Crystal  Space group  Functional  Lightness in the CIE L*a*b* color space  Color coordinate a*  b* (CIELAB color)  Colour coordinate C* (CIELAB)
tetragonal AgAuZn5  P4/mmm  r²SCAN  92  -1  3  3
monoclinic Mg2RhGa3  C2/c  r²SCAN  81  1  -1  1
orthorhombic MnFe  Pmmn  r²SCAN  79  2  0.00  2
Pd3AuZn8  C2/m  r²SCAN  81  2  10  10
orthorhombic TiV2Ru  Immm  r²SCAN  82  -2  0.00  2
orthorhombic Lu2Ni3B6  Cmmm  r²SCAN  78  4  5  6
TaSeS2  Pnma  r²SCAN  65  3  1  3
cubic NbCo4In  F-43m  r²SCAN  79  4  -2  5